Computed values

When K2AgS8O26 (P-1) is calculated with r2SCAN, the potassium 3p occupation number per atom is 6.0, the normalized first moment of the occupied K 3p projected density of states about the VBM is -10.86 eV, the silver 4d occupation number per atom is 9.4, the normalized first moment of the occupied Ag 4d projected density of states about the VBM is -2.71 eV, the sulfur 3p occupation number per atom is 1.3 and the normalized first moment of the occupied S 3p projected density of states about the VBM is -6.73 eV.
When Pnma CaZrO3(001) on Cmc21 Sr2Nb2O7(010) is calculated with r²SCAN+rVV10, the work of separation W_sep is 1.12 J m⁻², the shortest interfacial contact distance is 2.33 angstrom and the potential step due to the interface dipole is -0.0799 eV.
We ran r2SCAN on Zr2ZnP (P21/m) and found that its bulk elastic modulus is 138 GPa.
We ran r²SCAN+rVV10 on Rb2KYBr6 (P21/c) and found that its valence-band hole effective mass at an angle of 4° to the reciprocal axis c* is 11 m_e, its m*_h,b is 22 m_e and its hole effective mass at 4 degrees from the crystallographic a direction is 28 m_e.
When platinum at the palladium position (Pt_Pd) in L21 ScPd2In (substituted fraction x = 1/16) is calculated with PBEsol, the DOS within ~0.4 eV of E_F is 0.517 states/eV per atom.
When MgIr3In2 (P4/mmm) is calculated with r2SCAN, the unscreened free-electron (Drude) plasma energy is 5.46 eV, the smallest principal Drude plasma energy ħω_p is 5.11 eV, the energy of the lowest plasmon mode is 17.70 eV, the localised surface plasmon Q factor (−ε_1/ε_2) for 633 nm light is 0.10, the solar absorptance at zero transmittance is 43 % and the visible light transmittance of a 10 nm film is 28 %.
When La2CdCoO6 (R-3) is calculated with r²SCAN+U shifted to the HSE06 gap, the ordinary index n_o at 589 nm (E ⊥ c) is 2.71 and the RI at 589 nm (along c) is 2.66.
We ran phonons at Γ and the response to a field (r²SCAN) on NbFeSb half-Heusler and found that its zero-frequency dielectric constant ε(0) given to AMSET is 40.9 and its polar phonon effective energy ħω_eff is 44 meV.
When yttrium at the lanthanum position (Y_La) in glassy O-La-Hf (18.2 at.% La and 18.2 at.% Hf, balance O) is calculated with HSE06 (remark: this method missed its lab check; a learned potential made the glass; only 3 of 6 sites gave a value), the σ of the vertical level E − E_V over sites, q = +1 → 0 is 0.16 eV.
When Co10SiGe (Imm2) is calculated with HISS (remark: doubtful: the cell isn't fully relaxed), the DOS within ~0.4 eV of E_F is 0.245 states/eV per atom, the spin polarization near the Fermi level is -12.52 %, the largest on-site spin moment is 2.231 μ_B and the ΔE_mix vs. P-62m Co5Si and P-62m Co5Ge is 57.44 meV/atom.
When Cs2MoCl6 (Fm-3m) is calculated with r²SCAN+U+rVV10, the effective density of states in the valence band at 300 K is 2e+20 cm⁻³, the E(VB) − E(VB−1) in the spin channel of the valence-band maximum is 0.13 eV and the energy distance to the opposite-spin VBM is 0.66 eV.
When Ba2CoTeO6 (Fm-3m) is calculated with r²SCAN+U, the density of states effective mass for electrons is 0.31 m_e, the N_C (300 K) is 4.4e+18 cm⁻³, the energy difference from the first conduction band to the next with the same spin is 1.13 eV, the hole mass is 4.0 m_e, the m*_DOS,h is 3.8 m_e and the effective density of states in the valence band at 300 K is 1.9e+20 cm⁻³.
When Sr8P5Se (I-4) is calculated with r²SCAN+rVV10, the EFG tensor eigenvalue V_zz for Se is 3.88 ×10²¹ V/m² and the EFG asymmetry parameter η at the Se site is 0.00.
We ran r²SCAN+U on NiPdF4 (P21/c) and found that its heat of formation is -1.85 eV per atom.
When Rb5GeP3 (Pnma) is calculated with r²SCAN+rVV10, the second-order elastic constant C44 is 10.0 GPa, the second-order elastic constant C55 is 8.6 GPa and the second-order elastic constant C66 is 11.8 GPa.
When the (100) face of cubic Hf3N4 (I-43d) (terminated by a half layer of Hf over 2 N, from the bulk band edges) is calculated with r2SCAN, the surface electron affinity is 2.35 eV.